First-principles data

| crystal | symmetry | case | theory | remark | result |
|---|---|---|---|---|---|
| CoGeMn2 | P4/mmm, No. 123 | - | HSE06 | doubtful: it relaxed to a cell whose proportions differ from the given one's by over 8% | density of states within about 0.2 eV of the Fermi level 0.285 states/eV per atom; spin polarisation near the Fermi level -10.46 %; shear modulus (Hill average) 59.40 GPa; Young's modulus (Hill average) 141.7 GPa; elastic constant C11 150.9 GPa; elastic constant C12 38.95 GPa |
| AgIn3P2Se2 | P-4m2 | In vacancy, site 1d at 0 0 0.5 | r²SCAN+rVV10 with HSE06 band edges | - | zero phonon line (hole capture at charge 0) 0.66 eV; relaxation energy (hole capture at charge 0) 0.25 eV; mean phonon energy (hole capture at charge 0) 15 meV; classical barrier to nonradiative capture (hole capture at charge 0) 0.16 eV; emission peak if radiative (hole capture at charge 0) 0.41 eV; emission width at 300 K (hole capture at charge 0) 0.27 eV |
| ordered InP0.2As0.8 | Imm2, No. 44 | - | MACE-MPA-0 (machine-learned potential) | - | volume 29.0 Å³ per atom |
| PtSeSn | Pca2_1, No. 29 | - | r²SCAN shifted to the HSE06 gap | - | calculated onset above band gap 0.61 eV; onset of direct absorption at 10 per μm 1.35 eV; direct absorption at 589 nm 33 per μm; efficiency of an ideal solar cell 0.5 μm thick by direct absorption 14.0 % |
| Al4CaLuNi2 | Amm2, No. 38 | - | r2SCAN | - | states at the Fermi level per eV per atom of its element (Ca 3d) 0.37; states at the Fermi level per eV per atom of its element (Lu 5d) 0.72; states at the Fermi level per eV per atom of its element (Lu 4f) 0.002; states at the Fermi level per eV per atom of its element (Ni 3d) 0.30; states at the Fermi level per eV per atom of its element (Al 3p) 0.37 |
| α-quartz O2Si | P3_221, No. 154 | Mg_{Si}-Na_{i} complex | PBE0 | - | binding energy (positive if they attract) (Mg_Si(-1) + Na_i(+1) → Mg_Si–Na_i(0)) 1.59 eV; binding energy (positive if they attract) (Mg_Si(-2) + Na_i(+1) → Mg_Si–Na_i(-1)) 2.41 eV |
| BaZnGe | P63/mmc | - | PET-MAD-S 1.6 (machine-learned potential) | - | lowest optical phonon at the zone centre (negative if imaginary) 68.63 cm⁻¹ |
| NW2 | P6_3/mmc, No. 194 | -0.8% biaxial strain parallel to (0001) | r2SCAN | - | lowest optical phonon at the zone centre (negative if imaginary) 48.05 cm⁻¹ |